Simulation summary

Formula  Space group  System  Functional  High-frequency dielectric constant used as input to AMSET
Sn₄CaTe₅  Imm2  temperature: 600, bands: hse06, carriers: holes, doping: 19  perturbation theory (r2SCAN)  34.0